Computed values

According to r2SCAN+rVV10, Au₂SiS₃ (Cc, #9) has an average volume per atom of 20.9 Å3/atom.
At the DFT-r2SCAN level, WTiCSi (R3m, #160) shows a heat of formation of -0.35 eV atom⁻¹.
According to DFT-PBEsol, SnIrBaO₆ (P312, #149) (remark: not the ground state) has a lowest zone-centre optic mode frequency (negative when imaginary) of 88.46 cm^-1.
According to DFT-PBEsol, a (100) film of Au8Ag3 (about 13 Å thick ({510} on the underlying cubic axes), with Hg for the outermost Au) has a vacuum work function of 4.72 eV.
At the DFT-HSE06 level, RhSr₃NaO₆ (R3̄c, #167) shows a theoretical minimum vertical gap between the valence and conduction bands of 1.26 eV.
According to DFT-r2SCAN, MnCoLiO₄ (Imma, #74) has an average volume per atom of 9.2 Å3/atom.
At the r2SCAN shifted to the HSE06 gap + SOC level, CaI₂ (P3̄m1, #164) shows a static index of refraction (electronic only) of 1.94, an electronic dielectric constant of 3.76, an index of refraction at 589 nm of 2.00, an optical anisotropy Δn in the long-wavelength limit of 0.020, a 589 nm birefringence of 0.024 and a νd of 23. As measured, CaI2 (P-3m1) has a refractive index of 1.8 (at 410 nm).
At the DFT-r2SCAN level, Sn₆AuPt₃ (R3̄m, #166) shows a color coordinate L* of 82, a CIELAB red-green coordinate a* of 0.00, a CIELAB b* of -3 and a CIE 1976 a,b chroma of 3.
According to DFT-r2SCAN, PdRuMo₂ (I4/mmm, #139) has a nearest-neighbour Mo–Mo distance of 2.75 Å and a Ru–Pd nearest-neighbor distance of 2.75 Å.
According to DFT-r2SCAN, HgCu₂O₃ (C2/c, #15) has an elastic shear modulus of 17 GPa and an E-modulus of 46 GPa.
According to DFT-r2SCAN, YbCo2Ge2 (I4/mmm) has a color coordinate L* of 70, a CIELAB red-green coordinate a* of 8, a CIELAB b* of -4 and a CIE 1976 a,b chroma of 9.
According to TM, AuAgK₂SeS (Cm, #8) has a heat of formation of -0.62 eV atom⁻¹.
According to DFT-HSE06, Zn₂NiRu (P4/mmm, #123) (on the lattice of FeNiZn2) has a lowest zone-centre optic mode frequency (negative when imaginary) of 114.9 cm^-1.
According to DFT-r2SCAN, a (131)-oriented surface of Fe₂CsTe₂ (Cmmm, #65) has a surface energy γ of 0.28 J/m2.
According to r2SCAN+U+rVV10, KBiMnBr6 (P-31c) has an average volume per atom of 34.1 Å3/atom.
According to HLE17, Rb3InP2 (Ibam) has a theoretical electronic band gap of 1.39 eV.
At the r2SCAN+rVV10 level, C₈H₁₆Cl₂O₂Pt (C2/c, #15) shows a H–C nearest-neighbor distance of 1.09 Å, a C–O nearest-neighbor distance of 1.29 Å, a Pt–C nearest-neighbor distance of 1.94 Å and a Pt–Cl nearest-neighbor distance of 2.39 Å.
At the rVV10 level, a sheet of LaTe2S (Cmcm) (2 layers) (remark: doubtful) shows a vacuum work function of 4.97 eV.
According to DFT-HSE06, La2Pt2SbP (P3m1) has a theoretical electronic band gap of 0.00 eV.
According to N12, Cu₃W (Pm3̄m, #221) (remark: doubtful) has an average volume per atom of 12.9 Å3/atom.
According to DFT-r2SCAN, Ag₂MgCa₂ (P4/mbm, #127) has an ε′(633 nm) of -13 and an absorptive part ε2 of the complex permittivity for 633 nm light of 5.7.
According to r2SCAN+rVV10 shifted to the HSE06 gap, In₂LaTlCl₆ (R3, #146) has a static index of refraction (electronic only) of 2.02, an electronic dielectric constant of 4.07, an index of refraction at 589 nm of 2.10, an optical anisotropy Δn in the long-wavelength limit of 0.045, a 589 nm birefringence of 0.072 and a νd of 16.
At the r2SCAN + SOC level, electron carriers in melilite-type V₂ZnNa₂O₇ (remark: The electrons are so heavy that they may hop rather than move in bands, which the calculation assumes) shows a Seebeck coefficient S at T = 600 K and doping concentration 1e+18 cm⁻³ of -830 μV K⁻¹, a Seebeck coefficient S at T = 600 K and doping concentration 1e+19 cm⁻³ of -631 μV K⁻¹, a Seebeck coefficient S at T = 600 K and doping concentration 1e+20 cm⁻³ of -433 μV K⁻¹ and a Seebeck coefficient S at T = 600 K and doping concentration 1e+21 cm⁻³ of -230 μV K⁻¹.
According to DFT-PBEsol, the (11-20) surface of KBrF6 (R-3m) (11.5 Å film) has a surface energy γ of 0.05 J/m2.